Simulation summary

r²SCAN predicts that LiAlAs2O7 (space group C2) (T = 300 K) has an a-axis κ_ph within one 100 nm crystallite of 4.1 W/m·K, a b-axis κ_ph within one 100 nm crystallite of 3.4 W/m·K and a lattice thermal conductivity along the c axis within a single 100 nm grain of 4.5 W/m·K.
r²SCAN+rVV10 gives KTbS2 (space group R-3m) (at 600 K) an a-axis κ_ph within one 100 nm crystallite of 2.4 W/m·K, a b-axis κ_ph within one 100 nm crystallite of 2.4 W/m·K and a lattice thermal conductivity along the c axis within a single 100 nm grain of 0.97 W/m·K.